r2SCAN+rVV10 predicts that CsBiCd₂Br₈ in No. 12 has a Bi quadrupolar coupling constant CQ (absolute value) of 29.2 MHz, a highest-frequency Bi NQR line of 4.81 MHz, a cadmium electric field gradient (Vzz) of -10.7 ×10²¹ V/m² and an EFG asymmetry (Cd) of 0.34.